First-principles data

Task: estimate the PET-OMat-S (machine-learned potential) result for triclinic ZnIn3AsTe4 (space group P1) (P1 atomic arrangement with 39% mixed pairs).
Answer: energy relative to the P1 order with 50% unlike pairs 7.269 meV/atom